r2SCAN+rVV10 gives kalicinite (potassium bicarbonate) a conduction-band effective mass of 0.84 m_e. r2SCAN+U predicts that the nickel oxide Ni5O8 in Imm2, No. 44 has a conduction-band effective mass of 3.30 m_e. r2SCAN meta-GGA gives the barium thulium fluoride BaTmF5 in C2/c, No. 15 a conduction-band effective mass of 0.65 m_e. r2SCAN+rVV10 gives the barium calcium aluminum antimonide Ba2CaAl2Sb4 in C2/m, No. 12 a conduction-band effective mass of 0.28 m_e. r2SCAN meta-GGA gives CdZn2STeSe in C2, No. 5 a conduction-band effective mass of 0.13 m_e. r2SCAN+rVV10 gives the rubidium potassium silver bromide RbKAgBr3 in P21/m, No. 11 a conduction-band effective mass of 0.62 m_e. r2SCAN+D3(BJ) gives IBr3Cl4 in Pm, No. 6 (remark: doubtful) a conduction-band effective mass of 2.13 m_e. r2SCAN meta-GGA predicts that RbRhAs2O7 in P-1, No. 2 has a conduction-band effective mass of 1.60 m_e. r2SCAN meta-GGA predicts that the potassium sodium osmium oxide K2Na3OsO6 in C2/m, No. 12 has a conduction-band effective mass of 5.70 m_e. r2SCAN meta-GGA gives the cesium magnesium zinc arsenide CsMgZn3As3 in Pmm2, No. 25 a conduction-band effective mass of 0.22 m_e. r2SCAN meta-GGA gives the barium bismuth niobium oxide BaBiNbO6 in P-31c, No. 163 a conduction-band effective mass of 0.70 m_e. PBEsol+D3(BJ) gives ordered ZnSe0.5Te0.5 in I-42d, No. 122 a conduction-band effective mass of 0.09 m_e. DFT-LDA predicts that GaAl2PAs2 in I-4m2, No. 119 (remark: doubtful) has a conduction-band effective mass of 0.34 m_e. r2SCAN meta-GGA gives Ac2TeSF2 in P-3m1, No. 164 a conduction-band effective mass of 0.38 m_e. r2SCAN meta-GGA gives double perovskite Ba2ErRuO6 a conduction-band effective mass of 0.86 m_e. DFT (PBEsol) predicts that SrHOI in P63mc, No. 186 has a conduction-band effective mass of 0.32 m_e.